Simulation summary

compound & symmetry & method & remark & result \\
\hline
Mo5W2V & I4/mmm & r²SCAN & - & conventional cell volume 246.4 Å³; number of atoms in the cell 16; volume per atom 15.40 Å³ \\
FeSrBa4Sb2O12 & Aea2 & r²SCAN+U & - & conventional cell volume (Z = 4) 1186 Å³ \\
NaGeH & P2_1/m & PBEsol & - & conventional cell volume (Z = 2) 103.7 Å³ \\
PbNa3Sb3Te7 & R3 & r²SCAN+rVV10 & - & conventional cell volume (hexagonal axes) 1324 Å³; number of formula units Z 3 \\
zirconium(IV) silicate & F-43m & LAK & - & conventional cell volume 562.6 Å³; number of atoms in the cell 24 \\
Sc2AsPO6 & R3m & r²SCAN & - & conventional cell volume (hexagonal axes, 30 atoms) 433.6 Å³ \\
PtCrTe2 & P-3m1 & PBE & - & conventional cell volume (Z = 1) 90.89 Å³; volume per atom 22.72 Å³ \\
Ba7SrPd3 & Cm & r²SCAN+rVV10 & - & conventional cell volume (Z = 2) 1055 Å³; volume per atom 47.96 Å³ \\
Ag2InGaS4 & I-4 & MACE-MPA-0 (machine-learned potential) & - & conventional cell volume 380.3 Å³; number of atoms in the cell 16 \\
AlNbF5 & C2/m & PBEsol & doubtful: it relaxed to a cell whose proportions differ from the given one's by over 8% & conventional cell volume (14 atoms) 181.5 Å³ \\
Zn3CdS2Se2 & P3m1 & LAK & - & conventional cell volume 188.7 Å³; number of atoms in the cell 8 \\
CdBaOS & P6_3mc & r²SCAN & - & conventional cell volume (Z = 2) 191.2 Å³ \\